First-principles data

According to r2SCAN, with independent particles, the calcium nickel gallium oxide Ca2NiGaO5 (space group No. 46) (gap: HSE06, wavelength: 248, period: 100, width: 30, height: 150) has a film's refractive index n at 248 nm of 2.00 and a film's extinction coefficient k at 248 nm of 0.45.